## InSe:Mg ([Mg] = 10^17.5 cm⁻³, growth temperature 600 °C, anion share 1)
Our DFT code (r²SCAN) results
log10 of the p-type carrier density in 1/cm³: 17.34
acceptor ionization energy E_A: 0.0612 eV
supersaturation Δμ: 0.472 eV

## 350 °C-annealed GaSb with an AlSb content of 40% and magnesium doping of 10^19.3 cm⁻³ (growth conditions: 400 °C, anion share 0.45, 10^−3 bar hydrogen)
VASP (PBEsol) results
log10 of the p-type carrier density in 1/cm³: 19.30
acceptor ionization energy E_A: 0.0175 eV
common logarithm of the compensating charge per cubic centimetre: 14.23
supersaturation Δμ: 0.0596 eV

## 675 °C-annealed WS2 with a MoS2 content of 20% and tantalum doping of 10^20.56 cm⁻³ (growth conditions: 1100 °C, anion share 0.6, 10^−4 bar hydrogen)
HSE06 defect energies with mass action results
remark: hydrogen from H2 or its compound with the anion, whichever gives it the lower chemical potential
log10 of the p-type carrier density in 1/cm³: 20.56
supersaturation Δμ: -0.144 eV

## GaSe:Cd ([Cd] = 10^17.3 cm⁻³, growth temperature 800 °C, anion share 1)
HSE06 defect energies in mass action results
log10 of the p-type carrier density in 1/cm³: 15.97
common logarithm of the compensating charge per cubic centimetre: 14.53

## BP:Be ([Be] = 10^19.05 cm⁻³, growth temperature 1100 °C, anion share 1)
VASP (PBEsol) results
log10 of the p-type carrier density in 1/cm³: 18.97
common logarithm of the compensating charge per cubic centimetre: 15.46
log₁₀ of the solubility C_sol in cm⁻³: 18.76
supersaturation Δμ: 0.112 eV

## GaAs doped to 10^20.21 cm⁻³ with zinc, grown at 1000 °C in 10^−1 bar of hydrogen with the anion chemical potential a fraction 0.73 of the way from the anion-poor to the anion-rich limit, and subsequently annealed at 475 °C
HSE (33% exact exchange) defect energies in mass action results
log10 of the p-type carrier density in 1/cm³: 20.20
common logarithm of the compensating charge per cubic centimetre: 18.56

## SiGe grown at 800 °C with 28% Ge and Ga doping of 10^19.5 cm⁻³
Our DFT code (r²SCAN) results
log10 of the p-type carrier density in 1/cm³: 19.50
acceptor ionization energy E_A: 0.0310 eV
supersaturation Δμ: -0.346 eV

## SnSe:Na ([Na] = 10^20.15 cm⁻³, growth temperature 490 °C, anion share 1)
HSE (33% exact exchange) defect energies in mass action results
log10 of the p-type carrier density in 1/cm³: 20.15
log₁₀ of the solubility C_sol in cm⁻³: 19.58
supersaturation Δμ: 0.204 eV

## GaAs:Be ([Be] = 10^17.05 cm⁻³, growth temperature 725 °C, anion share 0)
VASP (PBEsol with hybrid band edges) results
log10 of the p-type carrier density in 1/cm³: 17.03
common logarithm of the compensating charge per cubic centimetre: 12.23
supersaturation Δμ: -0.797 eV